First-principles data

Calculations on Sr2Cu3AgSn4 (P-4m2) with r²SCAN yield a states at the Fermi level per eV per atom of its element (Sr 4d) of 0.35, a states at the Fermi level per eV per atom of its element (Cu 3d) of 0.12, a states at the Fermi level per eV per atom of its element (Ag 4d) of 0.082, a states at the Fermi level per eV per atom of its element (Sn 5s) of 0.065 and a states at the Fermi level per eV per atom of its element (Sn 5p) of 0.51. With HSE, we obtain for ScGeMoO6 (P42nm) a sizes of the largest moments within atomic spheres (Mo) of 0.52 μB. Calculations on I4/mmm Y2BiO2(101) on Fm-3m Cs2ZrCl6(100) with r²SCAN+rVV10 (remark: this method failed a lab check: work of separation) yield a work of separation of 0.36 J/m². Calculations on Ni2BaSi2 (#63) with r²SCAN yield a phonon-limited resistivity at 300 K of 26.0 μΩ cm. With r²SCAN, we obtain for GaGeSi2N5 (#11) a density of 4.41 g/cm³ and a cohesive energy of 5.19 eV/atom. With r²SCAN+rVV10, we obtain for I41/a SrZnF4(112) on P-3m1 La2O3(0001) a work of separation of 1.38 J/m², a shortest distance across of 1.93 Å and an interface dipole of 1.12 eV. With r²SCAN, we obtain for antiperovskite TlCa3N a states at Fermi level with spin-orbit coupling of 0.55 per eV per atom. With r²SCAN, we obtain for 193Ir Mössbauer spectroscopy of Pt3IrMg4 (#123) an isomer shift against Ir metal (Ir) of -0.40 mm/s. Calculations on BaAsSe2 (#5) with r²SCAN+rVV10 and r²SCAN (remark: signs depend on the cell's orientation) yield a piezoelectric stress coefficient (e34) of -0.23 C/m² and a piezoelectric stress coefficient (e36) of 0.00 C/m². With r²SCAN, we obtain for Hg3S2Se (#44) a lowest optical phonon at the zone centre (negative if imaginary) of 19.03 cm⁻¹. With r²SCAN, we obtain for Zn4SeTe3 (P3m1) a lowest optical phonon at the zone centre (negative if imaginary) of 35.67 cm⁻¹, a mean lattice thermal conductivity at 300 K of 9.760 W/(m K), a lattice thermal conductivity across the c axis at 300 K of 10.12 W/(m K), a lattice thermal conductivity along the c axis at 300 K of 9.045 W/(m K) and a mean lattice thermal conductivity at 300 K with a single isotope of each element of 10.11 W/(m K). Calculations on FePt9Ga2 (P4/mmm) with r²SCAN yield a sizes of spin moments (with spin-orbit coupling, Fe) of 3.62 μB. Calculations on a Ga vacancy defect (VGa) in Ga2ZnGeN4 (#121) (chemical potentials set by the host's decomposition products) with r²SCAN with HSE06 band edges yield a formation energy with Fermi level at valence band top (charge +3) of 4.96 eV, a formation energy with Fermi level at valence band top (charge +2) of 5.37 eV, a formation energy with Fermi level at valence band top (charge 0) of 6.79 eV, a formation energy with Fermi level at valence band top (charge -1) of 8.34 eV, a formation energy with Fermi level at valence band top (charge -2) of 10.24 eV and a formation energy with Fermi level at valence band top (charge -3) of 12.65 eV. With r²SCAN+rVV10, we obtain for the (11-20) AlGaSbAs surface (#160) (top layer AlGaSbAs, then AlGaSbAs) a tensile surface stress averaged over directions of 0.8 N/m. With r²SCAN, we obtain for GaAlLa2 (#5) a volume of 28.8 Å³ per atom. Calculations on Au6Pd5Fe (#71) with r²SCAN yield a states at the Fermi level of 0.50 per eV per atom. Calculations on Ga3Ni2La3 (#189) with r²SCAN yield a unscreened plasma energy of free electrons of 3.58 eV, a least unscreened plasma energy over polarisations of 2.56 eV, a lowest plasmon of 12.96 eV, a plasmonic quality −ε1/ε2 at 633 nm of 0.56, a sunlight absorbed by an opaque piece of 36 % and a daylight through a 10 nm film of 27 %. Calculations on Tl3Sr4Li (#166) with r²SCAN yield a mean Bader basin volume (Li) of 5.4 Å³, a mean Bader basin volume (Sr) of 23.6 Å³ and a mean Bader basin volume (Tl) of 57.7 Å³. Calculations on the Pt 4f core level of PtIn2 (Fm-3m) (reference: platinum, in space group 225) with r²SCAN yield a binding energy from the Fermi level of 71.77 eV, a binding energy shift of 0.70 eV, an initial state part of the shift of -0.07 eV and a screening part of the shift of 0.77 eV. With GGA-PBEsol, we obtain for Zn2BeSeTe2 (#156) a bulk modulus of 57 GPa. Calculations on HfPd5Si (P4/mmm) with r²SCAN yield a mean on site force constant (Hf) of 148 N/m, a mean on site force constant (Pd) of 161 N/m and a mean on site force constant (Si) of 163 N/m. With HSE, we obtain for MnCuKBr5 (#15) a calculated least direct gap of 0.91 eV. With r²SCAN, we obtain for Y2CaO4 (#63) a mean on site force constant (Ca) of 114 N/m, a mean on site force constant (Y) of 251 N/m and a mean on site force constant (O) of 145 N/m. Calculations on VMn3Se8 (#164) with HSE yield a density of states within about 0.4 eV of the Fermi level of 0.224 states/eV per atom, a spin polarisation near the Fermi level of 76.08 % and a largest spin moment on one atom of 3.742 μB.